crystal, symmetry, case, functional, polarization anisotropy of the absorption onset [eV], absorption coefficient at 589 nm [per μm], photovoltaic efficiency limit for an absorber thickness of 500 nm [%], independent-particle electronic dielectric constant
AgZn₂GaSe₄, I4̄2m, "gap: HSE06, wavelength: 589, thickness: 500", r²SCAN with independent particles and HSE06's gap, 0.06, 3.19, 23.9, 6.60